CaNiAs (space group P63/mmc)
functional: r2SCAN
spin-wave bandwidth: 169 meV

Li2FePd3O8 (space group R-3m)
functional: r2SCAN
spin-wave bandwidth: 20 meV